DD-RSH-CAM gives V_O in rhombohedral Sc₃GaO₆ (R3̄, rhombohedral) (at (0.03, 0.21, 0.4), Wyckoff 18f) a (2+/+) CTL above the VBM of 4.39 eV, a (2+/+) CTL below the CBM of 3.43 eV, a (+/0) CTL above the VBM of 4.75 eV and a donor ionization energy (+/0) of 3.07 eV.
HSE06 predicts that Hᵢ in T2-MgAl₂C₂ has a (+/-) CTL above the VBM of 1.78 eV and a (+/-) CTL below the CBM of 0.71 eV.
HSE06 predicts that K on Ba's site in LiBaAs (P-6m2) has an acceptor ionization energy (0/-) of 0.01 eV and a (0/-) CTL below the CBM of 1.21 eV.
HSE06 predicts that V_Te in rhombohedral In₆TeO₁₂ (R3̄, rhombohedral) (remark: further charges may be stable) has a (4+/3+) CTL above the VBM of 1.12 eV, a (4+/3+) CTL below the CBM of 1.75 eV, a (3+/0) CTL above the VBM of 1.81 eV, a (3+/0) CTL below the CBM of 1.06 eV, an acceptor ionization energy (0/-) of 2.07 eV and a (0/-) CTL below the CBM of 0.80 eV.
r2SCAN with HSE06 band edges gives Cl_S in 2H-zinc(II) sulfide a (+/-) CTL above the VBM of 3.24 eV and a (+/-) CTL below the CBM of 0.19 eV.
r2SCAN+rVV10 with HSE06 band edges gives Co_B in h-boron nitride a (+/0) CTL above the VBM of 1.52 eV, a donor ionization energy (+/0) of 4.00 eV, an acceptor ionization energy (0/-) of 3.00 eV, a (0/-) CTL below the CBM of 2.52 eV, a (-/2-) CTL above the VBM of 5.33 eV and a (-/2-) CTL below the CBM of 0.19 eV.
r2SCAN with HSE06 band edges gives Al on Sc's site in B-type Sc2O3 (C2/m) (site 4i at 0.47 0 0.18) a (+/0) CTL above the VBM of 0.67 eV and a donor ionization energy (+/0) of 4.56 eV.
PBE0 predicts that Ga on In's site next to interstitial F in bixbyite In2O3 (Ia-3) (remark: Ga_In–F_i(+2) can rearrange into a lower defect; Ga_In–F_i(+1) can rearrange into a lower defect; Ga_In–F_i(+1) is lower with its parts further apart; Ga_In–F_i can rearrange into a lower defect) has a (2+/+) CTL above the VBM of 0.63 eV.